{"compound": "Li3P7 (lithium phosphide)", "space_group": "P2_12_12_1", "system": "holes", "method": "r2SCAN + spin-orbit coupling", "Seebeck coefficient at 900 K and a carrier concentration of 1e+18 cm⁻³ [uV/K]": 703, "Seebeck coefficient at 900 K and a carrier concentration of 1e+19 cm⁻³ [uV/K]": 505, "Seebeck coefficient at 900 K and a carrier concentration of 1e+20 cm⁻³ [uV/K]": 307, "Seebeck coefficient at 900 K and a carrier concentration of 1e+21 cm⁻³ [uV/K]": 118}
{"compound": "MgZn3F8 (magnesium zinc fluoride)", "space_group": "Cm", "system": "holes", "method": "HSE06 + spin-orbit coupling", "Seebeck coefficient at 900 K and a carrier concentration of 1e+18 cm⁻³ [uV/K]": 796, "Seebeck coefficient at 900 K and a carrier concentration of 1e+19 cm⁻³ [uV/K]": 598, "Seebeck coefficient at 900 K and a carrier concentration of 1e+20 cm⁻³ [uV/K]": 399, "Seebeck coefficient at 900 K and a carrier concentration of 1e+21 cm⁻³ [uV/K]": 203}
{"compound": "Cd2TeS", "space_group": "I-42d", "system": "holes", "method": "r2SCAN + spin-orbit coupling", "Seebeck coefficient at 900 K and a carrier concentration of 1e+18 cm⁻³ [uV/K]": 667, "Seebeck coefficient at 900 K and a carrier concentration of 1e+19 cm⁻³ [uV/K]": 477, "Seebeck coefficient at 900 K and a carrier concentration of 1e+20 cm⁻³ [uV/K]": 287, "Seebeck coefficient at 900 K and a carrier concentration of 1e+21 cm⁻³ [uV/K]": 127}
{"compound": "Mg3HgS4 (magnesium mercury sulfide)", "space_group": "P-43m", "system": "holes", "method": "HSE06 + spin-orbit coupling", "Seebeck coefficient at 900 K and a carrier concentration of 1e+18 cm⁻³ [uV/K]": 823, "Seebeck coefficient at 900 K and a carrier concentration of 1e+19 cm⁻³ [uV/K]": 625, "Seebeck coefficient at 900 K and a carrier concentration of 1e+20 cm⁻³ [uV/K]": 427, "Seebeck coefficient at 900 K and a carrier concentration of 1e+21 cm⁻³ [uV/K]": 233}
{"compound": "Ag3NbS4 (silver niobium sulfide)", "space_group": "P-43m", "system": "holes", "method": "r2SCAN + spin-orbit coupling", "Seebeck coefficient at 900 K and a carrier concentration of 1e+18 cm⁻³ [uV/K]": 739, "Seebeck coefficient at 900 K and a carrier concentration of 1e+19 cm⁻³ [uV/K]": 540, "Seebeck coefficient at 900 K and a carrier concentration of 1e+20 cm⁻³ [uV/K]": 344, "Seebeck coefficient at 900 K and a carrier concentration of 1e+21 cm⁻³ [uV/K]": 158}
{"compound": "CaAgSb (calcium silver antimonide)", "space_group": "Pnma", "system": "holes", "method": "HSE06 + spin-orbit coupling", "Seebeck coefficient at 900 K and a carrier concentration of 1e+18 cm⁻³ [uV/K]": 67, "Seebeck coefficient at 900 K and a carrier concentration of 1e+19 cm⁻³ [uV/K]": 178, "Seebeck coefficient at 900 K and a carrier concentration of 1e+20 cm⁻³ [uV/K]": 115}
{"compound": "C6H4CuN5", "space_group": "P-1", "system": "electrons", "method": "r2SCAN + spin-orbit coupling", "remark": "The electrons are so heavy that they may hop rather than move in bands, which the calculation assumes", "Seebeck coefficient at 900 K and a carrier concentration of 1e+18 cm⁻³ [uV/K]": -803, "Seebeck coefficient at 900 K and a carrier concentration of 1e+19 cm⁻³ [uV/K]": -605, "Seebeck coefficient at 900 K and a carrier concentration of 1e+20 cm⁻³ [uV/K]": -407, "Seebeck coefficient at 900 K and a carrier concentration of 1e+21 cm⁻³ [uV/K]": -209}
{"compound": "In7AlSb8 (indium aluminum antimonide)", "space_group": "F-43m", "system": "electrons", "method": "HSE06 + spin-orbit coupling", "Seebeck coefficient at 900 K and a carrier concentration of 1e+18 cm⁻³ [uV/K]": -200, "Seebeck coefficient at 900 K and a carrier concentration of 1e+19 cm⁻³ [uV/K]": -137}
{"compound": "WMoO6 (tungsten molybdenum oxide)", "space_group": "Amm2", "system": "electrons", "method": "HSE06 + spin-orbit coupling", "Seebeck coefficient at 900 K and a carrier concentration of 1e+18 cm⁻³ [uV/K]": -700, "Seebeck coefficient at 900 K and a carrier concentration of 1e+19 cm⁻³ [uV/K]": -502, "Seebeck coefficient at 900 K and a carrier concentration of 1e+20 cm⁻³ [uV/K]": -307, "Seebeck coefficient at 900 K and a carrier concentration of 1e+21 cm⁻³ [uV/K]": -121}
{"compound": "β-quartz-type AlPO4", "system": "holes", "method": "r2SCAN + spin-orbit coupling", "remark": "The holes are so heavy that they may hop rather than move in bands, which the calculation assumes", "Seebeck coefficient at 900 K and a carrier concentration of 1e+18 cm⁻³ [uV/K]": 877, "Seebeck coefficient at 900 K and a carrier concentration of 1e+19 cm⁻³ [uV/K]": 679, "Seebeck coefficient at 900 K and a carrier concentration of 1e+20 cm⁻³ [uV/K]": 480, "Seebeck coefficient at 900 K and a carrier concentration of 1e+21 cm⁻³ [uV/K]": 281}
{"compound": "Rb2Hg2PdCl8 (rubidium mercury palladium chloride)", "space_group": "C2/m", "system": "holes", "method": "HSE06 + spin-orbit coupling", "Seebeck coefficient at 900 K and a carrier concentration of 1e+18 cm⁻³ [uV/K]": 747, "Seebeck coefficient at 900 K and a carrier concentration of 1e+19 cm⁻³ [uV/K]": 549, "Seebeck coefficient at 900 K and a carrier concentration of 1e+20 cm⁻³ [uV/K]": 350, "Seebeck coefficient at 900 K and a carrier concentration of 1e+21 cm⁻³ [uV/K]": 145}
{"compound": "PtSnTe (platinum tin telluride)", "space_group": "Pca2_1", "system": "holes", "method": "r2SCAN + spin-orbit coupling", "remark": "The undoped crystal's own electrons and holes change the coefficient by 10 μV/K or more up to 10¹⁹ per cm³ at 300 K, up to 10²⁰ at 600 K and up to 10²⁰ at 900 K, and the second set's often at heavier doping and lower temperature too. Those values hang on the gap, and on giving electrons and holes the same relaxation time. r2SCAN usually makes a gap too narrow. HSE06 gives these bands a gap of 0.17 eV", "Seebeck coefficient at 900 K and a carrier concentration of 1e+18 cm⁻³ [uV/K]": 48, "Seebeck coefficient at 900 K and a carrier concentration of 1e+19 cm⁻³ [uV/K]": 61, "Seebeck coefficient at 900 K and a carrier concentration of 1e+20 cm⁻³ [uV/K]": 154, "Seebeck coefficient at 900 K and a carrier concentration of 1e+21 cm⁻³ [uV/K]": 126}
{"compound": "antiperovskite Y3AlC", "system": "holes", "method": "r2SCAN + spin-orbit coupling", "remark": "The undoped crystal's own electrons and holes change the coefficient by 10 μV/K or more up to 10²⁰ per cm³ at 300 K, up to 10²¹ at 600 K and up to 10²¹ at 900 K, and the second set's often at heavier doping and lower temperature too. Those values, of which some even have their sign reversed, hang on the overlap, and on giving electrons and holes the same relaxation time. r2SCAN can close a real gap. HSE06 gives these bands no gap", "Seebeck coefficient at 900 K and a carrier concentration of 1e+18 cm⁻³ [uV/K]": -22, "Seebeck coefficient at 900 K and a carrier concentration of 1e+19 cm⁻³ [uV/K]": -21, "Seebeck coefficient at 900 K and a carrier concentration of 1e+20 cm⁻³ [uV/K]": -6, "Seebeck coefficient at 900 K and a carrier concentration of 1e+21 cm⁻³ [uV/K]": 92}
{"compound": "BiCuOTe", "space_group": "P4/nmm", "system": "holes", "method": "r2SCAN + spin-orbit coupling", "remark": "The undoped crystal's own electrons and holes change the coefficient by 10 μV/K or more up to 10²⁰ per cm³ at 300 K, up to 10²⁰ at 600 K and up to 10²¹ at 900 K, and the second set's often at heavier doping and lower temperature too. Those values, of which some even have their sign reversed, hang on the overlap, and on giving electrons and holes the same relaxation time. r2SCAN can close a real gap. HSE06 gives these bands a gap of 0.20 eV", "Seebeck coefficient at 900 K and a carrier concentration of 1e+18 cm⁻³ [uV/K]": -20, "Seebeck coefficient at 900 K and a carrier concentration of 1e+19 cm⁻³ [uV/K]": -18, "Seebeck coefficient at 900 K and a carrier concentration of 1e+21 cm⁻³ [uV/K]": 103}
{"compound": "C8HCsN4O2", "space_group": "P-1", "system": "electrons", "method": "r2SCAN + spin-orbit coupling", "remark": "The electrons are so heavy that they may hop rather than move in bands, which the calculation assumes", "Seebeck coefficient at 900 K and a carrier concentration of 1e+18 cm⁻³ [uV/K]": -779, "Seebeck coefficient at 900 K and a carrier concentration of 1e+19 cm⁻³ [uV/K]": -588, "Seebeck coefficient at 900 K and a carrier concentration of 1e+20 cm⁻³ [uV/K]": -390, "Seebeck coefficient at 900 K and a carrier concentration of 1e+21 cm⁻³ [uV/K]": -187}
{"compound": "ZnInGaTe2Se2", "space_group": "C2", "system": "holes", "method": "HSE06 + spin-orbit coupling", "Seebeck coefficient at 900 K and a carrier concentration of 1e+18 cm⁻³ [uV/K]": 604, "Seebeck coefficient at 900 K and a carrier concentration of 1e+19 cm⁻³ [uV/K]": 409, "Seebeck coefficient at 900 K and a carrier concentration of 1e+20 cm⁻³ [uV/K]": 233, "Seebeck coefficient at 900 K and a carrier concentration of 1e+21 cm⁻³ [uV/K]": 116}
{"compound": "NASICON LiTi2(PO4)3", "system": "holes", "method": "r2SCAN + spin-orbit coupling", "Seebeck coefficient at 900 K and a carrier concentration of 1e+18 cm⁻³ [uV/K]": 733, "Seebeck coefficient at 900 K and a carrier concentration of 1e+19 cm⁻³ [uV/K]": 534, "Seebeck coefficient at 900 K and a carrier concentration of 1e+20 cm⁻³ [uV/K]": 337, "Seebeck coefficient at 900 K and a carrier concentration of 1e+21 cm⁻³ [uV/K]": 144}